compound & symmetry & method & result \\
\hline
MnGa$_4$O$_8$ & C2/m & r2SCAN+U & VB effective density of states at 300 K 5.1e+20 cm^-3; VB1–VB2 splitting in the spin channel of the VBM 0.18 eV; energy spacing ΔE between the α- and β-spin valence-band tops 0.01 eV \\
C$_2$H$_9$Cl$_2$NNiO$_4$ & P2$_1$ & r2SCAN+U+rVV10 & VB effective density of states at 300 K 2.9e+20 cm^-3; VB1–VB2 splitting in the spin channel of the VBM 0.00 eV; energy spacing ΔE between the α- and β-spin valence-band tops 0.37 eV \\
CuFeTeO$_6$ & P4$_2$nm & r2SCAN+U & VB effective density of states at 300 K 8.8e+19 cm^-3; VB1–VB2 splitting in the spin channel of the VBM 0.00 eV; energy spacing ΔE between the α- and β-spin valence-band tops 0.03 eV \\
K$_2$Dy$_2$PaS$_6$ & C2/m & r2SCAN+rVV10 & VB effective density of states at 300 K 8.6e+20 cm^-3; VB1–VB2 splitting in the spin channel of the VBM 2.30 eV; energy spacing ΔE between the α- and β-spin valence-band tops 2.31 eV \\
CsK$_2$VCl$_6$ & R3 & r2SCAN+U+rVV10 & VB effective density of states at 300 K 1.5e+21 cm^-3; VB1–VB2 splitting in the spin channel of the VBM 0.00 eV; energy spacing ΔE between the α- and β-spin valence-band tops 0.90 eV \\
Ra2CmOsO6 & Fm-3m & r2SCAN & VB effective density of states at 300 K 4.5e+20 cm^-3; VB1–VB2 splitting in the spin channel of the VBM 0.00 eV; energy spacing ΔE between the α- and β-spin valence-band tops 0.53 eV \\
Li$_3$CrCl$_6$ & R-3 & r2SCAN+U & VB effective density of states at 300 K 9.3e+20 cm^-3; VB1–VB2 splitting in the spin channel of the VBM 0.00 eV; energy spacing ΔE between the α- and β-spin valence-band tops 0.14 eV \\
CrV$_2$O$_4$ & I4$_1$/a & r2SCAN+U & VB effective density of states at 300 K 4.3e+20 cm^-3; VB1–VB2 splitting in the spin channel of the VBM 0.00 eV \\
cobalt(III) phosphate & Pca2$_1$ & r2SCAN+U & VB effective density of states at 300 K 8.3e+20 cm^-3; VB1–VB2 splitting in the spin channel of the VBM 0.00 eV; energy spacing ΔE between the α- and β-spin valence-band tops 0.03 eV \\
C$_2$H$_{14}$CuF$_8$N$_2$O$_4$V$_2$ & P-1 & r2SCAN+U+rVV10 & VB effective density of states at 300 K 8.7e+20 cm^-3; VB1–VB2 splitting in the spin channel of the VBM 0.04 eV; energy spacing ΔE between the α- and β-spin valence-band tops 1.47 eV \\
Na4Sc3PuS8 & R-3m & r2SCAN & VB effective density of states at 300 K 3.4e+20 cm^-3; VB1–VB2 splitting in the spin channel of the VBM 0.00 eV; energy spacing ΔE between the α- and β-spin valence-band tops 1.44 eV \\
C$_{12}$H$_8$Cl$_2$N$_4$Ni & Fdd2 & r2SCAN+rVV10 & VB effective density of states at 300 K 7.4e+20 cm^-3; VB1–VB2 splitting in the spin channel of the VBM 0.00 eV; energy spacing ΔE between the α- and β-spin valence-band tops 0.35 eV \\